Computed values

Within DFT-HSE06, mobile electrons in Ba2DyBiO6 [#225] is found to have a Seebeck coefficient at 900 K (doping 1e+18 per cm³) of -634 μV/K, a Seebeck coefficient at 900 K (doping 1e+19 per cm³) of -436 μV/K, a Seebeck coefficient at 900 K (doping 1e+20 per cm³) of -248 μV/K and a Seebeck coefficient at 900 K (doping 1e+21 per cm³) of -94 μV/K. Within HLE17, La2Se3 [#11] is found to have a median energy of the optical transitions of 4.203 eV.